Simulation summary

crystal; symmetry; system; functional; remark; result
orthorhombic V3P6O20; C222_1; -; r²SCAN+U; -; "density of states effective mass for electrons 14 m0; electron effective density of states (Nc) at 300 K 1.4e+21 per cm³; energy of the next same-spin conduction band above the lowest conduction band 0.00 eV; opposite-spin CB edge relative to the overall CB minimum 0.91 eV; hole eff. mass 22 m0; density of states effective mass of holes 8.5 m0"
YSc2MgRh4; R-3m; -; r²SCAN; -; volume per atom 17 A^3/atom
orthorhombic GaMnFrF6; Imma; -; r²SCAN+U; -; "ΔE_hull 0.0 meV atom⁻¹; volumetric mass density 5.22 g/cm^3; formation energy E_f calculated with spin–orbit coupling (SOC) -3.024 eV atom⁻¹"
chalcopyrite TlAgSe2; -; -; MS-PBEl; -; E_form -0.2 eV atom⁻¹
tetragonal WRuO5; I4mm; -; LDA; doubtful; E_form -1.7 eV atom⁻¹
rhombohedral Sn2Mg; R32; Mn-on-Mg substitution (Mn_Mg), sublattice concentration 1/8; BEEF-vdW; doubtful; average DOS within approximately ±0.4 eV of the Fermi level 0.477 states/eV per atom
(0001)-oriented rhombohedral AlAg6 surface; R-3; 4.7-Å-thick slab; PET-OMat-S (machine-learned potential); -; surface energy σ 0.7 J/m²
tetragonal In2PtRh; P4/mmm; -; r²SCAN; -; "absorption cross section per unit volume of a small sphere in water from 400 to 700 nm 23 μm²/μm³; absorption cross section per unit volume of a small sphere in water from 700 to 1350 nm 6.6 μm²/μm³"
orthorhombic potassium cadmium trichloride (KCdCl3); Pnma; 300 K; r²SCAN+rVV10; -; "κL 0.90 W/m·K; phonon thermal conductivity of the isotopically pure crystal 0.91 W/m·K; lattice thermal conductivity including grain-boundary scattering (100 nm grains) 0.80 W/m·K; phonon thermal diffusivity 0.57 mm²/s; CV/V 1.59 MJ/(m³ K); heat-capacity-weighted phonon–phonon linewidth in per cent of frequency 5.6"
rhombohedral ReMnF6; R-3; -; r²SCAN+U; -; "ΔE_hull 0.0 meV atom⁻¹; volumetric mass density 5.20 g/cm^3; formation energy E_f calculated with spin–orbit coupling (SOC) -2.584 eV atom⁻¹"
triclinic ZrNH3F4; P-1; -; r²SCAN+rVV10; -; bulk modulus 41 GPa
monoclinic ZnSc8C4; C2/m; -; r²SCAN; -; volume per atom 17 A^3/atom